DFT results

1. Li2ZnSn (space group F-43m, no. 216): r2SCAN bulk elastic modulus 47 GPa
2. Rb4PuO5 (space group I4, no. 79): r2SCAN+U ΔEf -2.11 eV atom⁻¹
3. Rb5Re2N6 (space group C2/c, no. 15): r2SCAN electric field gradient (EFG) Vzz at rhenium nuclei 21.2 ×10²¹ V/m², EFG asymmetry parameter η at the Re site 0.50, Re quadrupolar coupling constant CQ (absolute value) 996 MHz, highest-frequency Re NQR line 286 MHz
4. Ba4As2Te (space group I4_1/amd, no. 141): r2SCAN+rVV10 DOS effective mass md* of the conduction band 0.33 m0, effective DOS Nc (T = 300 K) 4.7e+18 cm⁻³, energy difference between the first and second conduction bands 0.13 eV, hole effective mass 1.4 m0, effective hole mass for density of states calculations 1.4 m0, effective density of states for holes at T = 300 K 4e+19 cm⁻³
5. C15H10AgN5O4 (space group P2_1, no. 4): r2SCAN+rVV10 geometric thickness of one layer (without vdW radii) 18.03 Å, lattice strain on going from bulk to free-standing monolayer 0.0 %, stacking period per layer in the parent crystal 16.72 Å, closest interlayer contact distance 2.37 Å
6. Fe3(OH)9·H2O (space group R3, no. 146): r2SCAN+U+rVV10 volume 8.6 Å3/atom
7. Sr7V4Te12O41 (space group P-1, no. 2): r2SCAN shifted to the HSE06 gap refractive index n (λ → ∞) 2.00, ε∞ 3.98, refractive index at 589 nm 2.05, double refraction at long wavelengths 0.084, birefringence at 589 nm 0.095, V-number 24
8. Cu7Ag (space group P4/mmm, no. 123): r2SCAN volume 12.2 Å3/atom
9. Mo3Mn3B8 (space group Pmm2, no. 25): r2SCAN bulk elastic modulus 266 GPa
10. Sr2MnTe6 (space group Amm2): r2SCAN+rVV10 volume 32.3 Å3/atom
11. TiSn3S7Te (space group P3m1): r2SCAN+rVV10 a-axis length 3.653 Å, cell length c 24.20 Å, volumetric mass density 4.489 g/cm³, avg. NN distance rNN 2.573 Å
12. Hf3Pt (space group Cmcm): r2SCAN DOS near EF (about ±0.2 eV) 1.032 states/eV per atom
13. 6H-SiC (0001)–TiRe interface: r2SCAN specific interfacial energy 1.99 J m⁻²
14. Sr3PbF8 (space group I4/mmm, no. 139): HSE06 calculated direct band gap 7.11 eV, calculated electronic band gap Eg with SOC included 6.18 eV, calculated direct gap Eg,dir with spin-orbit coupling included 6.36 eV
15. K4AgZn3F12 (space group Im-3m, no. 229): r2SCAN shifted to the HSE06 gap linear absorption coefficient (direct transitions, 589 nm) 6.3 per μm, photovoltaic efficiency limit of a 0.5 μm film from direct optical transitions 20.6 %
16. VMoP2 (space group P-3m1, no. 164): r2SCAN plasma energy ħω_p 4.06 eV, rms band velocity at the Fermi level 4.40 ×10⁵ m/s, bulk resistivity × electron mean free path 14.7 ×10⁻¹⁶ Ω m², lowest plasma frequency ωp 3.64 eV, largest intraband plasma frequency 4.79 eV, electrical resistivity times electron mean free path (ρ·λ) for transport along the best axis 10.6 ×10⁻¹⁶ Ω m²